| compound | space group | theory | result |
|---|---|---|---|
| trigonal In2BSb3 | P-3m1 | r2SCAN | cell volume V 145.6 Å³; number of atoms in the cell 6 |
| V5B2Si T2 phase | - | LDA | cell volume V 341.3 Å³; number of formula units Z 4 |
| monoclinic Ga2B2As2PSb | P2 | optPBE-vdW | cell volume V 154.5 Å³; number of atoms in the cell 8; volume per atom 19.32 Å³ |
| phase II sodium sulfate | - | r2SCAN | cell volume V 345.0 Å³; number of formula units Z 4 |
| orthorhombic zirconium diselenide | Pca21 | PBEsol | cell volume V (12 atoms) 269.8 Å³ |
| tetragonal sodium neptunium sulfide (NaNp5S8) | I-4 | r2SCAN | cell volume V 619.6 Å³; number of formula units Z 2; volume per atom 22.13 Å³ |
| GaSbO4 | P2/c | MACE-MPA-0 (machine-learned potential) | cell volume V 132.0 Å³; number of formula units Z 2 |
| hexagonal Mg3CuGa2Al3 intermetallic | P-62m | r²SCAN+SOC | cell volume V (9 atoms) 155.9 Å³ |
| tetragonal Mg5Y3 intermetallic | I4/mmm | PET-OMAD-S (machine-learned potential) | cell volume V 405.2 Å³; number of formula units Z 2; volume per atom 25.32 Å³ |
| Ba2Sc3Rh9 | P4/mmm | r2SCAN | cell volume V (14 atoms) 278.2 Å³; volume per atom 19.87 Å³ |
| hexagonal francium manganese chloride (FrMnCl3) | P63/mmc | r²SCAN+U+rVV10 | cell volume V 286.3 Å³; number of atoms in the cell 10 |
| orthorhombic VRu2Ir intermetallic | Amm2 | r2SCAN | cell volume V (16 atoms) 217.1 Å³ |